DFT results

formula & symmetry & method & E_form [eV per atom] & experiment \\
\hline
Y4As2Se3 & C2/m & r2SCAN+rVV10 & -2.0 & - \\
CaPdGe & P2_1/c & MACE-MPA-0 (machine-learned potential) & -0.8 & - \\
ZrTiAs2 & R-3m & r2SCAN+SOC & -1.1 & - \\
Rb2TeCl4Br2 & I4/mmm & GGA-PBEsol & -1.3 & - \\
Ca2Zn4SnGe3 & P-4m2 & r²SCAN & -0.4 & - \\
CrTa2Te6 & P-1 & r2SCAN+rVV10 & -0.4 & - \\
Ca3Pt2In & Immm & r²SCAN & -0.8 & - \\
Fe3RhIr12 & P4/mmm & r²SCAN & -0.1 & - \\
PdAlO2 & P6_3/mmc & r²SCAN & -2.2 & - \\
Ba4LuPt3O12 & C2/m & r²SCAN & -2.1 & - \\
LiHg2GaSe4 & I-4 & PET-OMat-S+D3(BJ) (machine-learned potential) & -0.5 & - \\
SrZrCu2 & P4/mmm & vdW-DF2 & -0.1 & - \\
Sr3Mn4O12 & P-3m1 & r2SCAN+U & -2.2 & - \\
Ti9S10 & P63/mmc & r2SCAN+rVV10 & -1.6 & - \\
WMo2Ru3 & P-6m2 & r²SCAN & 0.1 & - \\
LiOH & P4/nmm & r2SCANh & -1.7 & formation enthalpy -484.9 kJ/mol (tetragonal, 298 K) \\